Within r2SCAN meta-GGA, Ba2TaN3 in C2/c is found to have a highest polar longitudinal optical phonon frequency of 950 cm-1.
Within r2SCAN meta-GGA, Ca4BiAsO in I4mm is found to have a highest polar longitudinal optical phonon frequency of 405 cm-1.
K3ScV2O8 in P-3m1 was studied in r2SCAN meta-GGA, where its highest polar longitudinal optical phonon frequency equals 1011 cm-1.
antifluorite Be2C was studied in r2SCAN meta-GGA, where its highest polar longitudinal optical phonon frequency equals 954 cm-1.
Within r2SCAN+U and HSE06, Mg8Mn3O11 in R-3m is found to have a highest polar longitudinal optical phonon frequency of 697 cm-1.
NaMoF6 in C2/m was studied in r2SCAN+U and HSE06 (remark: has imaginary modes), where its highest polar longitudinal optical phonon frequency equals 729 cm-1.
Ba2CaGa2P4 in C2/m was studied in r2SCAN and r2SCAN+rVV10, where its highest polar longitudinal optical phonon frequency equals 379 cm-1.
y-Y2Si2O7 was studied in r2SCAN meta-GGA, where its highest polar longitudinal optical phonon frequency equals 1114 cm-1.
La2ZrS5 in Pnma was studied in r2SCAN meta-GGA, where its highest polar longitudinal optical phonon frequency equals 342 cm-1.
Within r2SCAN+U and HSE06, Na3CoO3 in P-1 is found to have a highest polar longitudinal optical phonon frequency of 736 cm-1.
NbV3O8 in Cm was studied in r2SCAN+U and HSE06, where its highest polar longitudinal optical phonon frequency equals 957 cm-1.
Dy3CuSnS7 in P6_3 was studied in r2SCAN meta-GGA, where its highest polar longitudinal optical phonon frequency equals 398 cm-1.